Computed values

r²SCAN predicts that EuGa (space group C2/m) has a perceptual lightness L* of 77, an a* of 0.00, a yellowness (b*) of 6 and a chroma C* of 6.
r²SCAN predicts that YMg₂Au (space group F4̄3m) has a perceptual lightness L* of 68, an a* of 11, a yellowness (b*) of -9 and a chroma C* of 14.
r²SCAN predicts that VCoRuZn (space group F-43m) has a perceptual lightness L* of 84, an a* of 1, a yellowness (b*) of -3 and a chroma C* of 3.
r²SCAN predicts that UOs₂ (space group P6₃/mmc) has a perceptual lightness L* of 83, an a* of 1, a yellowness (b*) of 1 and a chroma C* of 1.
r²SCAN gives TbIr₄B₄ (space group P4₂/n) a perceptual lightness L* of 75, an a* of -1, a yellowness (b*) of 3 and a chroma C* of 3.
r²SCAN predicts that Hf₄BSe₅ (space group C2/m) has a perceptual lightness L* of 68, an a* of -1, a yellowness (b*) of 1 and a chroma C* of 2.
r²SCAN gives La2Cu3Au (space group Fmmm) a perceptual lightness L* of 79, an a* of 17, a yellowness (b*) of 13 and a chroma C* of 21.
r²SCAN predicts that Ba₂Pt₃ (space group Cmce) has a perceptual lightness L* of 72, an a* of -1, a yellowness (b*) of 0.00 and a chroma C* of 1.
r²SCAN predicts that PtCuAuZn (space group Pmmm) has a perceptual lightness L* of 82, an a* of -1, a yellowness (b*) of 5 and a chroma C* of 5.
r²SCAN gives Ti₂RhGa (space group F4̄3m) a perceptual lightness L* of 81, an a* of -3, a yellowness (b*) of 1 and a chroma C* of 4.
r²SCAN gives Pd₅InP (space group P4/mmm) a perceptual lightness L* of 83, an a* of -3, a yellowness (b*) of 3 and a chroma C* of 4.
r²SCAN predicts that SmPdSi (space group Pnma) has a perceptual lightness L* of 72, an a* of 0.00, a yellowness (b*) of 5 and a chroma C* of 5.
r²SCAN gives Na₂HgPb (space group Cmcm) a perceptual lightness L* of 83, an a* of 2, a yellowness (b*) of 3 and a chroma C* of 4.
r²SCAN predicts that ErAu2 (space group I4/mmm) has a perceptual lightness L* of 80, an a* of -7, a yellowness (b*) of 17 and a chroma C* of 18.
r²SCAN predicts that Zr2Ni9Al (space group P4/mmm) has a perceptual lightness L* of 82, an a* of 3, a yellowness (b*) of 1 and a chroma C* of 3.
r²SCAN gives Y₂Pt₄Ge₃Sb (space group P4̄m2) a perceptual lightness L* of 75, an a* of -2, a yellowness (b*) of 9 and a chroma C* of 9.